{"formula": "Ag7La8LiO16", "sg": "P-1", "xc": "r²SCANh", "formation enthalpy [eV/atom]": -2.46}
{"formula": "Ag2O3", "sg": "Fdd2", "case": "interstitial Ag, in equilibrium with the phases into which the crystal would decompose", "xc": "r²SCAN with HSE06 band edges", "E_f(q = +2, EF = E_VBM) [eV]": -1.35}
{"formula": "Li2CrF6", "sg": "P42/mnm", "case": "Pd substituting for Li, 1 in 8", "xc": "LDA+U", "net spin magnetisation per cell [μB]": 11, "largest on-site spin moment [μB]": 2.486}
{"formula": "GaIn2Mg7", "sg": "P3m1", "xc": "DFT (r2SCAN)", "absorption cross section per unit volume of a small sphere in water from 400 to 700 nm [μm²/μm³]": 6.8, "absorption cross section per unit volume of a small sphere in water from 700 to 1350 nm [μm²/μm³]": 4.9}
{"formula": "Bi3La8As3", "sg": "C2", "xc": "r²SCAN+rVV10", "magnetization [T]": 0.024, "spin polarisation at the Fermi level [%]": -8}
{"formula": "Zn2Ag2F7", "sg": "Fd-3m", "xc": "DFT (r2SCAN)", "remark": "has imaginary modes", "maximum imaginary frequency in the phonon spectrum (given as negative) [1/cm]": -53}
{"formula": "Bi2YO4I", "sg": "P4/mmm", "xc": "DFT (r2SCAN)", "Fröhlich α (electrons)": 1.22, "polaron binding energy E_pol (electron) [meV]": 51, "polaron effective mass m*p (electron) [m_e]": 0.29, "mean LO phonon frequency ωLO [meV]": 42}
{"formula": "GeV2O6", "sg": "P42/mnm", "xc": "r²SCAN+U", "modulus of rigidity [GPa]": 141, "tensile modulus [GPa]": 358}